Calculated properties

compound; symmetry; theory; result
Na6CSe; P-6m2; DFT-PBE; unit cell volume (8 atoms) 185.9 Å³
V5Mn4Cu; P4/mmm; DFT-r2SCAN; "unit cell volume 132.1 Å³; number of formula units Z 1; volume per atom 13.21 Å³"